Simulation summary

BeY$_2$As$_2$Te (space group #187) / r2SCAN / cell volume (Z = 1) 177.7 Å³
CrFe$_3$ (space group #194) / r2SCAN (remark: doubtful: it relaxed to a cell whose proportions differ from the given one's by over 8%) / unit-cell volume 98.21 Å³ / number of atoms in the cell 8 / volume per atom 12.28 Å³
NaFe$_2$NbO$_6$ (space group #146) / r2SCAN+U / cell volume V (hexagonal axes, Z = 3) 331.2 Å³ / volume per atom 11.04 Å³
FrSc(SeO$_4$)$_2$ (space group #147) / r2SCAN / unit-cell volume 219.4 Å³ / number of atoms in the cell 12
AgAuSn (space group #216) / SevenNet-0 (machine-learned potential) / cell volume V (Z = 4) 280.6 Å³
HfTiPt2W2 (space group Imm2) / PBEsol / unit cell volume 203.0 Å³ / number of formula units Z 2
SnIrI5 (space group P21) / r2SCAN / cell volume V (14 atoms) 595.4 Å³
HfCu$_4$In (space group #216) / r2SCAN / unit cell volume (Z = 4) 344.9 Å³ / volume per atom 14.37 Å³